| formula | symmetry | system | theory | remark | net moment [μB/atom] |
|---|---|---|---|---|---|
| FeMgO4Ti | #91 | - | r2SCAN+U | - | 0.00 |
| BaFeLaO6Ti | #216 | - | r2SCAN+U | - | 0.00 |
| LaSn | #63 | - | DFT-r2SCAN | - | 0.00 |
| Co3MnSb12 | #148 | - | DFT-r2SCAN | - | 0.13 |
| chalcopyrite magnesium silicon arsenide | - | - | DFT-r2SCAN | - | 0.00 |
| Cs2KCu2Cl6 | C2/m | - | r2SCAN+rVV10 | - | 0.09 |
| Ca2Mn2O8V | #5 | - | DFT-PBEsol | - | 0.51 |
| LaNi8PrRu2 | #25 | - | DFT-r2SCAN | 4f moments left out | 0.57 |
| Ca2O3V | #71 | +1.6% [010] uniaxial strain | HLE16 | - | 0.00 |
| PaPu2Rb3Te6 | #12 | - | r2SCAN+rVV10 | - | 1.00 |
| NaBaVF6 | P312 | +1% biaxial strain in the (0001) plane | DFT (LDA) | - | 0.22 |
| Ag3Sn3Ge2P6 | I-43m | - | DFT-r2SCAN | - | 0.00 |
| NaBeAs | P63/mmc | - | r2SCAN+rVV10 | - | 0.00 |
| AsKS2 | #148 | - | r2SCAN+rVV10 | - | 0.00 |
| CoF8LiNa4 | #65 | - | r2SCAN+U | - | 0.00 |
| AlGe3Ti2 | #38 | - | DFT-r2SCAN | - | 0.00 |